Computed values

tetragonal CrAlNiO4 (P4_122) by r2SCAN+U and HSE06 (remark: signs depend on the cell's orientation) -> e14 0.02 C/m2